Computed values

WC run on SrLaAlO4 in I4mm finished: CBM effective mass = 0.66 m0
r2SCAN meta-GGA run on orthorhombic CsNa2NpO5 in Immm (remark: elastically unstable) finished: stiffness coefficient c44 = -12.8 GPa, stiffness coefficient c55 = 33.5 GPa, stiffness coefficient c66 = 29.0 GPa
r²SCAN+rVV10 run on orthorhombic InBr(010)/cubic BaS(100) interface finished: work of interfacial separation = 0.45 J m⁻², closest atomic contact across the interface = 3.03 angstrom, interfacial dipole = 0.94 eV
r2SCAN meta-GGA run on orthorhombic Sr3Ga2N4 in Pnna, temp. 600 K finished: lattice thermal conductivity κL of an individual 100 nm crystallite along the a axis = 1.4 W/m·K, lattice thermal conductivity along the b axis within a single 100 nm grain = 1.8 W/m·K, lattice thermal conductivity κL of an individual 100 nm crystallite along the c axis = 1.2 W/m·K